Simulation summary

formula, symmetry, system, theory, lowest optical phonon at the zone centre (negative if imaginary) [cm⁻¹]
Sr2IrH5, No. 107, -, PET-OMAD-S (machine-learned potential), 119.9
Ba2Ir2RhAuB4, No. 21, -, PBEsol, 72.98
ordered Zr0.5Ti0.5Te2, No. 10, at 1.5 GPa, optB88-vdW, 81.10
SrCaNi2Zn, No. 44, -, HSE06, 99.21